Computed values

Calculations on Gd2V2O7 [P-1] with r²SCAN+U yield an average atomic basin volume of gadolinium from Bader analysis of 14.6 Å3, an average atomic basin volume of vanadium from Bader analysis of 8.0 Å3 and an average atomic basin volume of oxygen from Bader analysis of 14.0 Å3.

Calculations on Sc2AsTe [R3m] with PBEsol yield a ΔH_f of -1.34 eV/atom.

Calculations on Sr5CaMg6 [Immm] with r2SCAN yield a real part ε_1 of the complex permittivity for 633 nm light of -4.7 and an imaginary permittivity ε″ at 633 nm of 12.

With r2SCAN, we obtain for TiCoNi2 [P4/mmm] a saturation magnetization of 0.22 T and a spin polarization at the Fermi level of -87 %.

With HSE06 + spin-orbit coupling, we obtain for holes in Ba2Sb2O2Se3 [C2/m] a peak relaxation-time-normalized power factor at room temperature of 9.9 ×10¹⁰ W/(m K² s), a peak relaxation-time-normalized power factor at 600 K of 30 ×10¹⁰ W/(m K² s) and a peak relaxation-time-normalized power factor at 900 K of 49 ×10¹⁰ W/(m K² s).

With r2SCAN, we obtain for CuAlSi [F-43m] an ω_p of 5.87 eV, an rms band velocity at the Fermi level of 9.60 ×10⁵ m/s and a ρλ of 14.2 ×10⁻¹⁶ Ω m².

With r²SCAN+rVV10, we obtain for As2OS2 [P-1] a C11 of 41.2 GPa, a C12 of 9.6 GPa, a C13 of 7.3 GPa, a C22 of 48.1 GPa, a C23 of 13.3 GPa and a C33 of 42.4 GPa.

Calculations on K2NaAlP2 [Ibam] with r²SCAN+rVV10 yield a root-mean-square displacement of K along one axis at 0 K of 0.066 angstrom, a root-mean-square displacement of Na along one axis at 0 K of 0.067 angstrom, a root-mean-square displacement of Al along one axis at 0 K of 0.053 angstrom and a root-mean-square displacement of P along one axis at 0 K of 0.054 angstrom.